DFT results

formula	space group	functional	result
Ag2MnCl6	P2_1/c	r2SCAN+U	μ_0M_s 0.16 T; spin polarization at the Fermi level 65 %
Fe7Pt	Im-3m	r2SCAN meta-GGA	μ_0M_s 2.33 T; spin polarization at the Fermi level -24 %
TiNbVAl	F-43m	r2SCAN meta-GGA	μ_0M_s 0.18 T; spin polarization at the Fermi level -99 %
Ag2UV2Se6	C2/m	r2SCAN meta-GGA	μ_0M_s 0.27 T
La5Sn2Bi	I4/mcm	r2SCAN meta-GGA	μ_0M_s 0.16 T; spin polarization at the Fermi level 58 %
Cs4NpBr7	C2/m	r2SCAN+rVV10	μ_0M_s 0.089 T
CuMnFeO4	P4_122	r2SCAN+U	μ_0M_s 0.32 T
Ta2Fe3Pt4	C2/m	r2SCAN meta-GGA	μ_0M_s 0.73 T; spin polarization at the Fermi level -38 %